Simulation summary

Crystal & Space group & Case & lab value & Theory & Result \\
\hline
B3 zinc(II) oxide (ZnO) & - & - & ZnO (P63mc): Grüneisen parameter 0.64 (298 K); ZnO (hexagonal, P63mc): standard entropy 44 J/(mol K); ZnO (wurtzite, P63mc): heat capacity 40.2 J/(mol K) (298 K); ZnO (zincite, P63mc): linear thermal expansion coefficient 4 10⁻⁶/K & DFT-PBEsol & mean coefficient of linear thermal expansion at T = 300 K 3.361 ppm/K; mean Gruneisen parameter ⟨γ⟩ (300 K) 0.521; isobaric heat capacity C$_p$ at T = 300 K 40.24 J/(mol K); third-law entropy at 298.15 K 45.24 J/(mol K) \\
hexagonal vanadium diboride (VB2) & - & - & linear thermal expansion coefficient 7.6 10⁻⁶/K (300 to 1300 K), heat capacity 46.98 J/(mol K) (298 K), standard entropy 7.2 cal/(mol K) (298 K) & PET-OMAD-S (machine-learned potential) & mean coefficient of linear thermal expansion at T = 300 K 5.205 ppm/K; mean Gruneisen parameter ⟨γ⟩ (300 K) 1.337; isobaric heat capacity C$_p$ at T = 300 K 45.51 J/(mol K); third-law entropy at 298.15 K 31.95 J/(mol K) \\
antiperovskite Ca3NBi & Pm-3m & - & - & PET-OMAD-S (machine-learned potential) & softest optical mode frequency at q = 0 (negative if unstable) 100.3 cm⁻¹; mean coefficient of linear thermal expansion at T = 300 K 15.43 ppm/K; mean Gruneisen parameter ⟨γ⟩ (300 K) 1.598; isobaric heat capacity C$_p$ at T = 300 K 116.65 J/(mol K); third-law entropy at 298.15 K 161.00 J/(mol K) \\
CsHoCdTe$_3$ & #63 & element: Cs & - & PBEsol, harmonic & ratio of upper to lower edge frequency of the lowest phonon band gap (PBEsol, 1 if no gap) 1; harmonic ZPVE at the GGA-PBEsol level 16.0 meV/atom; S$_{vib}$ (298 K, PBEsol) 302.4 J/(mol K); Cs-projected mean phonon frequency from PBEsol 48 cm⁻¹; PBEsol average force constant of cesium 20 N/m; Cs RMS thermal displacement per Cartesian direction at 0 K from PBEsol 0.0537 Å \\
TlCuBe$_2$Te$_4$ & #7 & - & - & a learned potential, harmonic, on a structure that the potential relaxed and DFT didn't & upper edge divided by lower edge of the lowest-frequency gap in the phonon spectrum computed with a machine-learning force field (1 without a gap) 2.42; MLIP zero-point energy E$_{ZPE}$ 36.3 meV/atom; vibrational entropy at 298 K by a learned potential 284.8 J/(mol K) \\
zircon-type YAsO4 & I41/amd & - & heat capacity 120.75 J/(mol K) (single crystal, 298.15 K) & PET-OMAD-S (machine-learned potential) & mean coefficient of linear thermal expansion at T = 300 K 3.955 ppm/K; mean Gruneisen parameter ⟨γ⟩ (300 K) 0.656; isobaric heat capacity C$_p$ at T = 300 K 112.08 J/(mol K); third-law entropy at 298.15 K 115.62 J/(mol K) \\
CdAlGaS$_4$ & #82 & - & - & PET-OMAD-S (machine-learned potential) & mean coefficient of linear thermal expansion at T = 300 K 8.343 ppm/K; mean Gruneisen parameter ⟨γ⟩ (300 K) 0.615; isobaric heat capacity C$_p$ at T = 300 K 155.05 J/(mol K); third-law entropy at 298.15 K 203.07 J/(mol K) \\
SrZn$_5$ & #191 & - & - & DFT-PBEsol & softest optical mode frequency at q = 0 (negative if unstable) 93.44 cm⁻¹; mean coefficient of linear thermal expansion at T = 300 K 22.07 ppm/K; in-plane (⊥ c) coefficient of linear thermal expansion at 300 K 25.96 ppm/K; linear thermal expansion coefficient parallel to the c axis at 300 K 14.30 ppm/K; mean Gruneisen parameter ⟨γ⟩ (300 K) 1.888; isobaric heat capacity C$_p$ at T = 300 K 151.92 J/(mol K) \\
Li2SrAs2 & I4/mmm & - & - & PBEsol, harmonic & ratio of upper to lower edge frequency of the lowest phonon band gap (PBEsol, 1 if no gap) 1.4; harmonic ZPVE at the GGA-PBEsol level 39.1 meV/atom; S$_{vib}$ (298 K, PBEsol) 156.0 J/(mol K); isochoric heat capacity at T = 298 K from harmonic lattice dynamics (DFT-PBEsol) 112.0 J/(mol K) \\
iron diselenide (FeSe$_2$) & #205 & - & FeSe2 (Pnnm): heat capacity 72.9 J/(mol K) (298 K), standard entropy 86.82 J/(mol K) (298 K) & DFT-PBEsol & softest optical mode frequency at q = 0 (negative if unstable) 144.1 cm⁻¹; mean coefficient of linear thermal expansion at T = 300 K 8.770 ppm/K; mean Gruneisen parameter ⟨γ⟩ (300 K) 1.573; isobaric heat capacity C$_p$ at T = 300 K 68.70 J/(mol K); third-law entropy at 298.15 K 76.47 J/(mol K) \\
LuN & Fm-3m & - & - & DFT-PBEsol & mean coefficient of linear thermal expansion at T = 300 K 8.014 ppm/K; mean Gruneisen parameter ⟨γ⟩ (300 K) 1.697; isobaric heat capacity C$_p$ at T = 300 K 41.78 J/(mol K); third-law entropy at 298.15 K 46.92 J/(mol K) \\
Ti$_2$Cu$_2$Be$_{15}$ & #166 & - & - & PET-MAD corrected by r2SCAN, by thermodynamic integration & temperature of fusion (T$_{fus}$) 1639 K; heat of fusion by a potential corrected by DFT 429 kJ/mol; solid-to-liquid volume change predicted by a DFT-corrected ML potential 5.7 % \\
Ba3Rh2O7 & I4/mmm & double counting: following, kelvin: 600 & - & PBEsol+DMFT at 600 K & percentage of magnetic-ion-derived states at the poorer edge of the DMFT gap E$_g$, reported as 0 if E$_g$ is zero or set by a wide band 0.0 %; electronic heat capacity coefficient by DMFT 37 mJ/(mol K²) \\
CaIrSi3 & I4mm & - & - & PET-OMAD, quasi-harmonic to first order, at constant pressure (on a structure that the potential relaxed and DFT didn't) & C$_p$ at 300 K (MLIP) 115.5 J/(mol K) \\
Sr$_7$La$_2$O$_{10}$ & #166 & - & - & PET-MAD, harmonic (on a structure that the potential relaxed and DFT didn't) & upper edge divided by lower edge of the lowest-frequency gap in the phonon spectrum computed with a machine-learning force field (1 without a gap) 1; MLIP zero-point energy E$_{ZPE}$ 41.7 meV/atom; vibrational entropy at 298 K by a learned potential 532 J/(mol K); harmonic heat capacity at 298 K by a learned potential 424 J/(mol K) \\
Ag & Fm-3m & - & linear thermal expansion coefficient 19.7 10⁻⁶/K (fcc, 293 to 313 K), Grüneisen parameter 2.4 (300 K, nominal value), heat capacity 25.4 J/(mol K) (fcc, 298 K), standard entropy 42.6 J/(mol K) (fcc, 298 K) & PET-OMAD-S (machine-learned potential) & mean coefficient of linear thermal expansion at T = 300 K 17.02 ppm/K; mean Gruneisen parameter ⟨γ⟩ (300 K) 2.369; isobaric heat capacity C$_p$ at T = 300 K 25.12 J/(mol K); third-law entropy at 298.15 K 40.74 J/(mol K) \\